formula & space group & method & result \\
\hline
InAuPdBi & F-43m & DFT (PBE) & conventional cell volume 354.7 Å³; number of formula units Z 4; volume per atom 22.17 Å³ \\
half-Heusler LiZnAs & - & DFT (r2SCAN) & conventional cell volume 205.9 Å³; number of atoms in the cell 12; volume per atom 17.16 Å³ \\
MoPt$_{2}$ & Immm, orthorhombic & DFT (LDA) & conventional cell volume (Z = 2) 87.73 Å³; volume per atom 14.62 Å³ \\
Zn2GaAl2 & P2/m & PET-OMat-S (machine-learned potential) & conventional cell volume 86.22 Å³; number of atoms in the cell 5 \\
Sr2PdO3 & Immm & r2SCAN+rVV10 & conventional cell volume 178.4 Å³; number of atoms in the cell 12 \\
Cu6AuZn & P-6m2 & DFT (r2SCAN) & conventional cell volume 100.2 Å³; number of formula units Z 1 \\
Hf$_{3}$Si$_{3}$N$_{8}$ & R$\bar{3}$m, rhombohedral & optB88-vdW & conventional cell volume (hexagonal axes) 454.7 Å³; number of atoms in the cell 42; volume per atom 10.83 Å³ \\
SnSiC2 & P-4m2 & DFT (LDA) & conventional cell volume 49.79 Å³; number of formula units Z 1 \\
ScSiSe3 & R-3 & DFT (LDA) & conventional cell volume (hexagonal axes, 30 atoms) 689.8 Å³ \\
BaCaPb & P4/nmm, tetragonal & N12 & conventional cell volume (6 atoms) 237.8 Å³; volume per atom 39.63 Å³ \\
HfPdCuIn & F$\bar{4}$3m, cubic & DFT (r2SCAN) & conventional cell volume (16 atoms) 269.2 Å³ \\
Ba11Ta4V4O31 & R-3m & DFT (r2SCAN) & conventional cell volume (hexagonal axes, 150 atoms) 2349 Å³; volume per atom 15.66 Å³ \\
In4Al2PAs5 & P3m1 & DFT (r2SCAN) & conventional cell volume 312.9 Å³; number of formula units Z 1 \\
LaScH$_{2}$I$_{4}$ & C2/m, monoclinic & HSE06+D3 & conventional cell volume (32 atoms) 873.5 Å³ \\
GeTe & P63/mmc & r2SCAN+D4 & conventional cell volume 212.8 Å³; number of formula units Z 4 \\
KNaCu$_{2}$TeSe & P$\bar{3}$m1, trigonal & DFT (PBEsol) & conventional cell volume (12 atoms) 283.8 Å³ \\